r2SCAN run on LaAu(010) slab [Cmcm] finished: work function = 2.7 eV
r2SCAN run on VZn [P4/nmm], (001) surface finished: work function = 4.4 eV
PBEsol run on BaCu2As2 [I4/mmm], (101) surface, 11.8 Å film finished: work function = 4.5 eV
r2SCAN run on HfZr2(10-11) slab [P6/mmm] finished: work function = 3.9 eV
LDA run on Mg3Sn, film with its surfaces parallel to the (0001) planes, about 10 Å thick, with Cd for the outermost Mg finished: work function = 4.2 eV
PBE run on CuFeOSe [P3m1], (11-20) surface, 7.0 Å film (remark: not the ground state) finished: work function = 5.2 eV
r2SCAN run on Heusler Ru2TaGa(110) slab [Fm-3m] finished: work function = 4.6 eV
optB88-vdW run on VIr3(100) slab [I4/mmm], 3.8 Å film finished: work function = 4.6 eV
r2SCAN run on AcGaSi(110) slab [I41md] finished: work function = 3.3 eV
PBEsol run on C49 titanium disilicide(100) slab [Cmcm], 7.0 Å film finished: work function = 4.3 eV; vs observed: TiSi2 (Fddd): work function 3.95 eV
PBEsol run on Fe3Sn(0001) slab [P63/mmc], 8.5 Å film finished: work function = 4.6 eV
PBEsol run on AgGaSeTe(010) slab [Cm], 7.9 Å film (remark: doubtful: the cells may differ in a second way, such as a distortion that only some of them made, so their differences needn't come from the stated change) finished: work function = 4.4 eV